DFT results

Q: What does DFT (r2SCAN) give for MgIn3 in I4/mmm, tetragonal?
A: The enthalpy of formation is -0.07 eV/atom.

Task: estimate the DFT (r2SCAN) result for Ti2CO in P4/nmm, tetragonal.
Answer: enthalpy of formation -1.85 eV/atom

Q: What does DFT (r2SCAN) give for TaNbAl6 in P4/mmm, tetragonal?
A: The enthalpy of formation is -0.43 eV/atom.

Q: What does r2SCAN+rVV10 give for C14H8BrFe2NO6S2 in P-1?
A: The enthalpy of formation is -0.31 eV/atom.

Task: estimate the r2SCAN+rVV10 result for S2Cl2 in Fdd2, orthorhombic.
Answer: enthalpy of formation -0.27 eV/atom

Q: What does DFT (r2SCAN) give for AgCuGeF6 in P-31c?
A: The enthalpy of formation is -1.98 eV/atom.

Q: What does rev-vdW-DF2 give for SnNS3 in R-3 (remark: doubtful: it relaxed to a cell whose proportions differ from the given one's by over 8%)?
A: The enthalpy of formation is 0.12 eV/atom.

Task: estimate the r2SCAN+rVV10 result for Ag5Bi2Br12 in P-1, triclinic.
Answer: enthalpy of formation -0.56 eV/atom